First-principles data

formula & space group & theory & result \\
\hline
Y3Mg4Pd4 & Immm & r²SCAN & imaginary dielectric function ε_2 (interband only) at 3 eV 6.8; imaginary dielectric function ε_2 (interband only) at 5 eV 4.8 \\
Sc₂Rh₄Ir₂B & No. 139 & r²SCAN & imaginary dielectric function ε_2 (interband only) at 0.5 eV 54; imaginary dielectric function ε_2 (interband only) at 0.75 eV 55; imaginary dielectric function ε_2 (interband only) at 1 eV 43; imaginary dielectric function ε_2 (interband only) at 1.25 eV 26; imaginary dielectric function ε_2 (interband only) at 1.5 eV 21; imaginary dielectric function ε_2 (interband only) at 2 eV 14 \\
Au6ZnSn & C2/m & r²SCAN & imaginary dielectric function ε_2 (interband only) at 3 eV 8.8; imaginary dielectric function ε_2 (interband only) at 5 eV 4.7 \\
ZrNi3P2 & C2/m & r²SCAN & imaginary dielectric function ε_2 (interband only) at 3 eV 13; imaginary dielectric function ε_2 (interband only) at 5 eV 8.8 \\
Ti₆GeBi₂ & No. 189 & r²SCAN & imaginary dielectric function ε_2 (interband only) at 3 eV 14; imaginary dielectric function ε_2 (interband only) at 5 eV 10 \\
MnGeON & No. 129 & r2SCAN+rVV10 & imaginary dielectric function ε_2 (interband only) at 0.5 eV 7.3; imaginary dielectric function ε_2 (interband only) at 0.75 eV 4.9; imaginary dielectric function ε_2 (interband only) at 1 eV 3.6; imaginary dielectric function ε_2 (interband only) at 1.25 eV 2.9; imaginary dielectric function ε_2 (interband only) at 1.5 eV 2.7; imaginary dielectric function ε_2 (interband only) at 2 eV 3.4 \\
Ru₄AlSi₃ & No. 139 & r²SCAN & imaginary dielectric function ε_2 (interband only) at 3 eV 14; imaginary dielectric function ε_2 (interband only) at 5 eV 7.4 \\
SrIn2 & Imma & r²SCAN & imaginary dielectric function ε_2 (interband only) at 3 eV 14; imaginary dielectric function ε_2 (interband only) at 5 eV 3.4 \\
LaAu₃Ga₂ & No. 12 & r²SCAN & imaginary dielectric function ε_2 (interband only) at 3 eV 9.3; imaginary dielectric function ε_2 (interband only) at 5 eV 7.7 \\
Ag₂PF₆ & No. 15 & r²SCAN & imaginary dielectric function ε_2 (interband only) at 3 eV 0.19; imaginary dielectric function ε_2 (interband only) at 5 eV 2.0 \\
TiFe₂Al₅ & No. 139 & r²SCAN & imaginary dielectric function ε_2 (interband only) at 0.5 eV 47; imaginary dielectric function ε_2 (interband only) at 0.75 eV 39; imaginary dielectric function ε_2 (interband only) at 1 eV 34; imaginary dielectric function ε_2 (interband only) at 1.25 eV 31; imaginary dielectric function ε_2 (interband only) at 1.5 eV 27; imaginary dielectric function ε_2 (interband only) at 2 eV 25 \\
TiMoB₄ & No. 71 & r²SCAN & imaginary dielectric function ε_2 (interband only) at 0.5 eV 57; imaginary dielectric function ε_2 (interband only) at 0.75 eV 49; imaginary dielectric function ε_2 (interband only) at 1 eV 66; imaginary dielectric function ε_2 (interband only) at 1.25 eV 44; imaginary dielectric function ε_2 (interband only) at 1.5 eV 29; imaginary dielectric function ε_2 (interband only) at 2 eV 19 \\
Ni₆Cu₅Si & No. 65 & r²SCAN & imaginary dielectric function ε_2 (interband only) at 0.5 eV 70; imaginary dielectric function ε_2 (interband only) at 0.75 eV 55; imaginary dielectric function ε_2 (interband only) at 1 eV 49; imaginary dielectric function ε_2 (interband only) at 1.25 eV 38; imaginary dielectric function ε_2 (interband only) at 1.5 eV 27; imaginary dielectric function ε_2 (interband only) at 2 eV 17 \\
LaIrSn₃ & No. 31 & r²SCAN & imaginary dielectric function ε_2 (interband only) at 0.5 eV 47; imaginary dielectric function ε_2 (interband only) at 0.75 eV 25; imaginary dielectric function ε_2 (interband only) at 1 eV 32; imaginary dielectric function ε_2 (interband only) at 1.25 eV 26; imaginary dielectric function ε_2 (interband only) at 1.5 eV 20; imaginary dielectric function ε_2 (interband only) at 2 eV 20 \\
Ca₃Mg₃In₂Ga & No. 189 & r²SCAN & imaginary dielectric function ε_2 (interband only) at 0.5 eV 42; imaginary dielectric function ε_2 (interband only) at 0.75 eV 21; imaginary dielectric function ε_2 (interband only) at 1 eV 26; imaginary dielectric function ε_2 (interband only) at 1.25 eV 29; imaginary dielectric function ε_2 (interband only) at 1.5 eV 32; imaginary dielectric function ε_2 (interband only) at 2 eV 16 \\
CuPdPtSe₄ & No. 74 & r²SCAN & imaginary dielectric function ε_2 (interband only) at 3 eV 10; imaginary dielectric function ε_2 (interband only) at 5 eV 5.4 \\